According to r²SCAN shifted to the HSE06 gap, Sr(NO3)2 (strontium dinitrate) (Pa-3) has an optical absorption edge at 10 μm⁻¹ (direct transitions only) of 6.03 eV, a 589 nm absorption coefficient due to k-conserving transitions of 0.00 per μm and an ideal solar cell efficiency for a 0.5 μm thick absorber with direct absorption only of 0.0 %.
According to r²SCAN shifted to the HSE06 gap, Ba2LaAsO6 (Fm-3m) has an optical absorption edge at 10 μm⁻¹ (direct transitions only) of 6.53 eV, a 589 nm absorption coefficient due to k-conserving transitions of 0.00 per μm and an ideal solar cell efficiency for a 0.5 μm thick absorber with direct absorption only of 0.0 %.
At the r²SCAN shifted to the HSE06 gap level, Np(BH4)3 (Fm-3c) shows an optical absorption edge at 10 μm⁻¹ (direct transitions only) of 3.59 eV, a 589 nm absorption coefficient due to k-conserving transitions of 0.00 per μm and an ideal solar cell efficiency for a 0.5 μm thick absorber with direct absorption only of 1.2 %.
According to r²SCAN shifted to the HSE06 gap, KBa4Np3O12 (Im-3m) has an optical absorption edge at 10 μm⁻¹ (direct transitions only) of 3.38 eV, a 589 nm absorption coefficient due to k-conserving transitions of 0.00 per μm and an ideal solar cell efficiency for a 0.5 μm thick absorber with direct absorption only of 2.9 %.